First-principles data

åkermanite-type CoO$_7$Si$_2$Sr$_2$ | r2SCAN+U | modulus of rigidity 43 GPa | E 112 GPa
B$_2$C$_4$OTh$_4$ (C2/m, #12) | DFT (r2SCAN) | volume 15 A^3/atom
chalcopyrite AlCuSe$_2$ | r2SCAN+rVV10 | total magnetic moment per atom 0.0 μB per atom
Au$_2$CaGaZn (I$\bar{4}$m2, #119) | DFT (r2SCAN) | volume-normalized absorption cross section of a small nanosphere in water (400–700 nm) 26 μm²/μm³ | volume-normalized absorption cross section of a small nanosphere in water (700–1350 nm) 3.8 μm²/μm³
LiMoS$_2$ (P$\bar{1}$, #2), conduction electrons | HSE06+SOC | maximum S²σ/τ at 300 K 17 ×10¹⁰ W/(m K² s) | maximum S²σ/τ at 600 K 30 ×10¹⁰ W/(m K² s) | maximum S²σ/τ at 900 K 33 ×10¹⁰ W/(m K² s)
As$_8$CuPd$_3$ (R$\bar{3}$, #148), compare: mixture | RPBE | RPBE equilibrium volume 18.98 A^3/atom | RPBE enthalpy of formation ΔH$_f$ at 0 K -0.131 eV/atom
CaAlAs (Cmcm) | DFT (r2SCAN) | electric field gradient (EFG) V$_{zz}$ at calcium nuclei -0.62 ×10²¹ V/m² | Ca quadrupolar asymmetry parameter η$_Q$ 0.05 | modulus of the calcium nuclear quadrupole coupling e²Qq/h 0.607 MHz | position of the highest-frequency peak in the calcium NQR spectrum 0.130 MHz | electric field gradient (EFG) V$_{zz}$ at aluminum nuclei 3.42 ×10²¹ V/m² | Al quadrupolar asymmetry parameter η$_Q$ 0.86
Ba$_2$In$_2$O$_5$ (Pmm2, #25) | DFT (r2SCAN) | mean net atomic charge of Ba from Bader analysis 1.56 e | mean net atomic charge of In from Bader analysis 1.83 e | mean net atomic charge of O from Bader analysis -1.36 e
Ti2GaSi3 (Amm2) | DFT (r2SCAN) | N(E$_F$) 0.32 per eV per atom
Co$_5$Pt (P$\bar{6}$2m, #189) | DFT (r2SCAN) | density 11.74 g/cm³ | atomisation energy per atom 4.89 eV/atom | density of states at the Fermi energy 0.81 per eV per atom
Be$_5$Ti$_4$Zr (P4/mmm, #123) | PBEsol+DMFT at 600 K with a fixed double counting, paramagnetic | calculated paramagnetic-phase band gap from dynamical mean-field theory 0.0 eV | DMFT mass enhancement 1.16 | Sommerfeld constant per formula unit calculated within DMFT 5.4 mJ/(mol K²) | largest instantaneous local magnetic moment along one axis from DMFT 1.71 μ_B | maximum single-axis long-lived local moment of the paramagnetic phase from DMFT 0.10 μ_B
O$_8$V$_2$W (Cm, #8) | DFT (r2SCAN) | Frohlich constant for electrons 3.58 | polaron binding energy for electrons 234 meV | effective LO phonon energy ħω_LO 64 meV